The (01-12) surface of Ba3Ta2O8 in R-3m (ending in O over Ba) was studied in r2SCAN meta-GGA, where its surface energy σ equals 0.65 J/m^2.
the (10$\bar{1}$1) CaMgP$_{2}$Zn surface in P3m1, No. 156 was studied in r²SCAN+rVV10, where its surface energy σ equals 0.74 J/m^2.
the (010) CoGeSc$_{2}$Si surface in C2/m, No. 12 (t$_{film}$ = 3.9 Å) was studied in GAM (remark: doubtful: it includes the strain energy of another functional's geometry), where its surface energy σ equals 2.02 J/m^2.
Within r2SCAN meta-GGA, the (01$\bar{1}$5) Ga$_{4}$O$_{16}$Ti$_{7}$ surface in R$\bar{3}$m, No. 166 is found to have a surface energy σ of 0.56 J/m^2.
Within DFT (PBEsol), the (110) FeGeRuTi surface in F$\bar{4}$3m, No. 216 (t$_{film}$ = 8.3 Å) is found to have a surface energy σ of 2.49 J/m^2.
the (01$\bar{1}$5) AgNiO$_{3}$ surface in R$\bar{3}$, No. 148 was studied in r2SCAN meta-GGA, where its surface energy σ equals 0.88 J/m^2.
Within r2SCAN meta-GGA, the (411) cadmium diarsenide surface in I4$_{1}$22, No. 98 is found to have a surface energy σ of 0.55 J/m^2.
Within r2SCAN meta-GGA, the (103) AuGe$_{15}$Se$_{8}$Te$_{8}$ surface in P1, No. 1 is found to have a surface energy σ of 0.19 J/m^2.